DFT results

When hexagonal Ba-Ga-Bi compound Ba5Ga5Bi (P-6m2, no. 187) is calculated with DFT (r2SCAN), the E_hull is 16 meV per atom, the cohesion energy is 3.10 eV/atom, the density of states at the Fermi level is 0.23 per eV per atom, the bare Sommerfeld coefficient is 6.1 mJ/(mol K²), the volumetric mass density is 5.98 g/cm3 and the spin-orbit-corrected formation energy per atom is -0.669 eV/atom.

We ran DFT (r2SCAN) on CrNiPt2 (P4/mmm) and found that its E_hull is 28 meV per atom, its cohesion energy is 5.16 eV/atom, its density of states at the Fermi level is 0.75 per eV per atom, its bare Sommerfeld coefficient is 7.04 mJ/(mol K²), its volumetric mass density is 15.22 g/cm3 and its spin-orbit-corrected formation energy per atom is -0.279 eV/atom.

When triclinic Au2CuAsO4 (P1, no. 1) is calculated with self-consistent phonons (a learned potential corrected by r²SCAN, on DFT's structure as the potential relaxed it when warm) (remark: relaxed again to an a axis 8% shorter than its try's), the SCPH vibrational entropy S_vib at room temperature (r2SCAN-corrected potential) is 232.0 J/(mol K), the SCPH phonon free energy at room temperature using a machine-learned potential corrected to r2SCAN is 6.9 meV per atom and the degree of anharmonicity at room temperature (SCPH, machine-learned potential corrected to r2SCAN) is 0.26.

When monoclinic Sr2ZnBiSb (strontium zinc bismuth antimonide) (P21/m, no. 11) is calculated with r²SCAN+rVV10, the E_hull is 24 meV per atom, the cohesion energy is 3.10 eV/atom, the density of states at the Fermi level is 0.04 per eV per atom, the bare Sommerfeld coefficient is 0.45 mJ/(mol K²), the volumetric mass density is 5.83 g/cm3 and the spin-orbit-corrected formation energy per atom is -0.906 eV/atom.

When CaAl3Ge (I4mm) is calculated with DFT (r2SCAN), the E_hull is 90 meV per atom, the cohesion energy is 3.61 eV/atom, the density of states at the Fermi level is 0.50 per eV per atom, the bare Sommerfeld coefficient is 5.85 mJ/(mol K²) and the volumetric mass density is 3.14 g/cm3.

We ran PBEsol+DMFT on tetragonal V2Hf3C3N2 (I4/mmm, no. 139) (with the lattice vectors of Hf3Nb2C3N2) and found that its electronic specific heat coefficient is 17.26 mJ/(mol K²).

We ran DFT (r2SCAN) on Ni5AgZn6 (Cmmm) and found that its E_hull is 38 meV per atom, its cohesion energy is 3.10 eV/atom, its density of states at the Fermi level is 0.29 per eV per atom, its bare Sommerfeld coefficient is 8.0 mJ/(mol K²) and its volumetric mass density is 9.00 g/cm3.

When tetragonal Ni-Pd-Pt compound Ni4Pd4Pt (I4/mmm, no. 139) is calculated with DFT (r2SCAN), the E_hull is 51 meV per atom, the cohesion energy is 4.52 eV/atom, the density of states at the Fermi level is 1.14 per eV per atom, the bare Sommerfeld coefficient is 24.21 mJ/(mol K²), the volumetric mass density is 11.93 g/cm3 and the spin-orbit-corrected formation energy per atom is 0.002 eV/atom.

We ran r²SCAN, harmonic, at constant volume on Fe3Al2Si3 (P-1) and found that its Cv (r2SCAN, harmonic, T = 298 K) is 164.0 J/(mol K).

When cubic Ti-Rh compound TiRh3 (Pm-3m, no. 221) is calculated with DFT (r2SCAN), the molar heat capacity at constant volume at 50 K is 20.8 J/(mol K), the molar heat capacity at constant volume at 100 K is 60.8 J/(mol K), the molar heat capacity at constant volume at 200 K is 87.2 J/(mol K), the molar heat capacity at constant volume at 298 K is 94.0 J/(mol K), the molar heat capacity at constant volume at 600 K is 98.4 J/(mol K) and the molar heat capacity at constant volume at 1000 K is 99.2 J/(mol K).

When triclinic Pt13B2 (platinum boride) (P-1, no. 2) is calculated with DFT (r2SCAN), the E_hull is 24 meV per atom, the cohesion energy is 5.85 eV/atom, the density of states at the Fermi level is 0.57 per eV per atom, the bare Sommerfeld coefficient is 20.2 mJ/(mol K²), the volumetric mass density is 18.62 g/cm3 and the spin-orbit-corrected formation energy per atom is -0.075 eV/atom.

When amorphous As20In18Se62 is calculated with r²SCAN+rVV10 (remark: a learned potential made the glass), the vibrational entropy at room temperature is 5.06 k_B per atom and the vibrational zero-point energy is 24.6 meV per atom.

When rhombohedral TlSiP (R3m, no. 160) is calculated with DFT (r2SCAN), the lowest q = 0 optical phonon frequency ν_opt (minus sign if imaginary) is 31.26 cm-1, the mean linear thermal expansivity at room temperature is 5.886 ppm/K, the in-plane (⊥ c) coefficient of linear thermal expansion at room temperature is 5.694 ppm/K, the linear thermal expansion coefficient parallel to the c axis at room temperature is 6.269 ppm/K, the macroscopic Grüneisen parameter at room temperature is 0.760 and the heat capacity at constant pressure (300 K) is 66.66 J/(mol K).

We ran PBEsol+DMFT on tetragonal CsFe2P2 (cesium iron phosphide) (I4/mmm, no. 139) and found that its electronic specific heat coefficient is 11.445 mJ/(mol K²).

When monoclinic PuCuKTeS2 (P21/m, no. 11) is calculated with r²SCAN+rVV10, the E_hull is 23 meV per atom, the cohesion energy is 4.23 eV/atom, the density of states at the Fermi level is 0.40 per eV per atom, the bare Sommerfeld coefficient is 5.70 mJ/(mol K²), the volumetric mass density is 5.66 g/cm3 and the spin-orbit-corrected formation energy per atom is -1.334 eV/atom.

When cubic Zr-W compound ZrW2 (Fd-3m, no. 227) is calculated with DFT (r2SCAN), the E_hull is 0.0 meV per atom, the cohesion energy is 7.34 eV/atom, the density of states at the Fermi level is 0.39 per eV per atom, the bare Sommerfeld coefficient is 2.73 mJ/(mol K²), the volumetric mass density is 13.71 g/cm3 and the spin-orbit-corrected formation energy per atom is -0.119 eV/atom. When it is measured, the density is 14.31 g/cm³ (Cu2Mg type).

We ran DFT (r2SCAN) on Sc4Ru3Rh (I4/mmm) and found that its E_hull is 0.0 meV per atom, its cohesion energy is 5.77 eV/atom, its density of states at the Fermi level is 0.54 per eV per atom, its bare Sommerfeld coefficient is 10.16 mJ/(mol K²) and its volumetric mass density is 7.45 g/cm3.

We ran DFT (r2SCAN) on Rb2TiO3 (Cmce) and found that its phonon contribution to the entropy (T = 50 K) is 27.0 J/(mol K), its phonon contribution to the entropy (T = 100 K) is 70.2 J/(mol K), its phonon contribution to the entropy (T = 200 K) is 136.2 J/(mol K), its phonon contribution to the entropy (T = 298 K) is 183.0 J/(mol K), its phonon contribution to the entropy (T = 600 K) is 276.0 J/(mol K) and its phonon contribution to the entropy (T = 1000 K) is 349.8 J/(mol K).

We ran r²SCAN+rVV10 on La2BiSb4 (P-4m2) and found that its E_hull is 84 meV per atom, its cohesion energy is 3.98 eV/atom, its density of states at the Fermi level is 0.39 per eV per atom, its bare Sommerfeld coefficient is 6.37 mJ/(mol K²), its volumetric mass density is 7.13 g/cm3 and its spin-orbit-corrected formation energy per atom is -0.810 eV/atom.

When Ni3VTe2Se2 (Cmm2) is calculated with DFT (r2SCAN), the E_hull is 74 meV per atom, the cohesion energy is 3.92 eV/atom, the density of states at the Fermi level is 0.52 per eV per atom, the bare Sommerfeld coefficient is 9.92 mJ/(mol K²), the volumetric mass density is 6.15 g/cm3 and the spin-orbit-corrected formation energy per atom is -0.385 eV/atom.

We ran DFT (r2SCAN) on hexagonal Sr2Ru12P7 (strontium ruthenium phosphide) (P-6, no. 174) and found that its E_hull is 40 meV per atom, its cohesion energy is 5.55 eV/atom, its density of states at the Fermi level is 0.50 per eV per atom, its bare Sommerfeld coefficient is 24.8 mJ/(mol K²) and its volumetric mass density is 8.71 g/cm3.

When tetragonal ordered InP0.25As0.75 (P-4m2, no. 115) is calculated with DFT-PBEsol, the lowest q = 0 optical phonon frequency ν_opt (minus sign if imaginary) is 47.90 cm-1, the mean linear thermal expansivity at room temperature is 5.097 ppm/K, the macroscopic Grüneisen parameter at room temperature is 0.623, the heat capacity at constant pressure (300 K) is 47.18 J/(mol K) and the standard entropy at 298.15 K is 74.86 J/(mol K).

We ran r²SCAN+U on K2VBr2F4 (Fmmm) and found that its molar heat capacity at constant volume at 50 K is 76.5 J/(mol K), its molar heat capacity at constant volume at 100 K is 135.0 J/(mol K), its molar heat capacity at constant volume at 200 K is 182.7 J/(mol K), its molar heat capacity at constant volume at 298 K is 200.7 J/(mol K), its molar heat capacity at constant volume at 600 K is 217.8 J/(mol K) and its molar heat capacity at constant volume at 1000 K is 222.3 J/(mol K).

When rhombohedral Mn2CrVSe6 (manganese chromium vanadium selenide) (R3, no. 146) is calculated with DFT (r2SCAN), the E_hull is 49 meV per atom, the cohesion energy is 3.79 eV/atom, the density of states at the Fermi level is 0.40 per eV per atom, the bare Sommerfeld coefficient is 9.4 mJ/(mol K²) and the volumetric mass density is 5.55 g/cm3.

When TaW2MoP4 (P-6m2) is calculated with PBEsol+DMFT, the electronic specific heat coefficient is 7.984 mJ/(mol K²).

When trigonal W4V2C3N3 (P3m1, no. 156) is calculated with PBEsol+DMFT, the electronic specific heat coefficient is 7.72 mJ/(mol K²).

When Ca5Au2Cd (I4/mcm) is calculated with DFT (r2SCAN), the E_hull is 0.0 meV per atom, the cohesion energy is 2.89 eV/atom, the density of states at the Fermi level is 0.66 per eV per atom, the bare Sommerfeld coefficient is 12.56 mJ/(mol K²), the volumetric mass density is 5.00 g/cm3 and the spin-orbit-corrected formation energy per atom is -0.604 eV/atom.

We ran DFT (r2SCAN) on Fe3Al2B2 (Cmmm) and found that its phonon contribution to the entropy (T = 50 K) is 2.8 J/(mol K), its phonon contribution to the entropy (T = 100 K) is 21.0 J/(mol K), its phonon contribution to the entropy (T = 200 K) is 74.9 J/(mol K), its phonon contribution to the entropy (T = 298 K) is 123.2 J/(mol K), its phonon contribution to the entropy (T = 600 K) is 228.2 J/(mol K) and its phonon contribution to the entropy (T = 1000 K) is 312.9 J/(mol K).

When rhombohedral HfSH2 (R3m, no. 160) is calculated with DFT-PBEsol, the lowest q = 0 optical phonon frequency ν_opt (minus sign if imaginary) is 251.1 cm-1, the mean linear thermal expansivity at room temperature is 6.103 ppm/K, the in-plane (⊥ c) coefficient of linear thermal expansion at room temperature is 5.927 ppm/K, the linear thermal expansion coefficient parallel to the c axis at room temperature is 6.455 ppm/K, the macroscopic Grüneisen parameter at room temperature is 1.147 and the heat capacity at constant pressure (300 K) is 54.00 J/(mol K).

We ran DFT (r2SCAN) on hexagonal Tm-Ru compound TmRu2 (P63/mmc, no. 194) and found that its E_hull is 0.0 meV per atom, its density of states at the Fermi level is 0.99 per eV per atom, its bare Sommerfeld coefficient is 7.02 mJ/(mol K²), its volumetric mass density is 12 g/cm3 and its total magnetic moment without the 4f contribution is 0.15 μB per formula unit.

When La3Ni4Zn2 (C2/m) is calculated with DFT (r2SCAN), the E_hull is 0.0 meV per atom, the cohesion energy is 4.05 eV/atom, the density of states at the Fermi level is 0.60 per eV per atom, the bare Sommerfeld coefficient is 12.69 mJ/(mol K²) and the volumetric mass density is 7.47 g/cm3.

We ran DFT (r2SCAN) on monoclinic Ca-Au-Al compound CaAu8Al2 (C2/m, no. 12) and found that its E_hull is 39 meV per atom, its cohesion energy is 3.72 eV/atom, its density of states at the Fermi level is 0.26 per eV per atom, its bare Sommerfeld coefficient is 6.7 mJ/(mol K²), its volumetric mass density is 13.68 g/cm3 and its spin-orbit-corrected formation energy per atom is -0.403 eV/atom.